DFT results

According to GGA-PBEsol, AgGe2Te3 (space group C2/c) has a volume of the unit cell (Z = 4) of 588.0 Å³ and a volume per atom of 24.50 Å³.
According to r²SCAN, Pd3Ni3Si2B (space group P-62m) has a volume of the unit cell (9 atoms) of 104.8 Å³.
According to DFT-LDA, Ni2ZnO4 (space group Fd-3m) has a volume of the unit cell of 526.7 Å³ and a number of atoms in the cell of 56.
At the PET-MAD-S 1.6 (machine-learned potential) level, VScC2 (space group R-3m) shows a volume of the unit cell (hexagonal axes, Z = 3) of 125.9 Å³.